According to r2SCAN+rVV10, the (110) surface of MgCdTe2 (I-42d) has a surface energy of 0.42 J/m2. According to r2SCAN with HSE06 band edges, O at the P position (OP) in AlSiP (#156) (Wyckoff position 1b at (1/3, 2/3, 0.09), growth conditions that minimize the defect formation energy) has a formation energy with Fermi level at valence band top (charge +1) of 1.40 eV, a formation energy with Fermi level at valence band top (charge 0) of 2.58 eV and a formation energy with Fermi level at valence band top (charge -1) of 4.31 eV. At the r²SCAN level, Sr5Ga5Si (P-6m2) shows a plasma frequency of 2.53 eV, a rms Fermi velocity of 4.47 ×10⁵ m/s, a resistivity times mean free path of 36.1 ×10⁻¹⁶ Ω m², a lowest plasma frequency of 2.05 eV, a highest plasma frequency of 2.74 eV and a resistivity times mean free path along best axis of 31.8 ×10⁻¹⁶ Ω m². According to r2SCAN+rVV10, a (112)-oriented surface of Sr₂In₃Bi₃ (#47) (top layer In, then Sr₂InBi₃) has a work function of 3.54 eV. According to HSE, a N interstitial defect (Nᵢ) in a-O-La-Si (18.2 at.% La and 18.2 at.% Si, balance O) (arithmetic mean over sites) (remark: this method missed its lab check; a learned potential made the glass) has a vertical level above valence band (charge -1 to 0) of 1.35 eV, a vertical level below conduction band (charge -1 to 0) of 4.48 eV, a vertical level above valence band (charge -2 to -1) of 1.04 eV, a vertical level below conduction band (charge -2 to -1) of 4.86 eV, a vertical level above valence band (charge -2 to -3) of 4.45 eV and a vertical level below conduction band (charge -2 to -3) of 1.38 eV. At the r2SCAN+rVV10 level, Ba₆Ca₃SiSb₂N₂ (#164) shows a formation energy of -0.87 eV/atom. According to r2SCAN+rVV10, MgHgSe₂ (#11) has a field gradient Vzz (Mg) of -0.89 ×10²¹ V/m², a field gradient's asymmetry (Mg) of 0.46, a quadrupole coupling size (Mg) of 4.28 MHz and a highest NQR line (Mg) of 1.24 MHz. At the r²SCAN level, Ca₃Cu₂Si₄ (#12) shows a reflectance (450 nm) of 39 %, a reflectance (550 nm) of 41 %, a reflectance (633 nm) of 39 % and a reflectance (650 nm) of 39 %. According to r²SCAN, Sc₆GeP₂Se₃ (#12) has an interband ε2 (0.5 eV) of 4.0, an interband ε2 (0.75 eV) of 2.7, an interband ε2 (1 eV) of 3.5, an interband ε2 (1.25 eV) of 6.6, an interband ε2 (1.5 eV) of 7.5 and an interband ε2 (2 eV) of 9.9. According to r²SCAN, Rh3SnB (P4/mbm) has an absorption of a small sphere in water (400 to 700 nm) of 15 μm²/μm³ and an absorption of a small sphere in water (700 to 1350 nm) of 3.1 μm²/μm³. According to r2SCAN0, Sr₃Cr₂O₈ (#166) has a calculated band gap of 3.41 eV. At the PET-OMat-S (machine-learned potential) level, ZrAu7 (Fm-3m) shows a formation energy of -0.11 eV/atom. According to r2SCAN+rVV10, a-In₀.₃₆Al₀.₂₆Ga₀.₂₄Sn₀.₁₄O₁.₅₇ (remark: a learned potential made the glass) has a harmonic heat capacity (100 K) of 0.178 J/(g K), a harmonic heat capacity (150 K) of 0.269 J/(g K), a harmonic heat capacity (200 K) of 0.343 J/(g K), a harmonic heat capacity (250 K) of 0.400 J/(g K), a harmonic heat capacity (300 K) of 0.442 J/(g K) and a harmonic heat capacity (400 K) of 0.498 J/(g K). At the HSE level, C₁₈H₁₆FNO₂ (#4) shows a calculated least direct gap of 3.86 eV and a calculated band gap with spin-orbit coupling of 3.86 eV. According to r2SCAN+rVV10 with HSE06 band edges, the orthorhombic SrRuO₃(010)/tetragonal NdOBr(001) interface (remark: this method failed a lab check: a barrier's change between two metals on one substrate; 4f levels left out) has an electron barrier of 1.39 eV and a hole barrier of 4.11 eV. According to r2SCAN+U, RbVF₄·2H₂O (#15) (evaluated at temperature T = 300 K) has a lattice thermal conductivity of 0.94 W/(m K), an isotopically pure lattice thermal conductivity of 0.94 W/(m K), a lattice thermal conductivity in 100 nm grains of 0.92 W/(m K), a lattice thermal diffusivity of 0.43 mm²/s and an isochoric heat capacity of 2.21 MJ/(m³ K).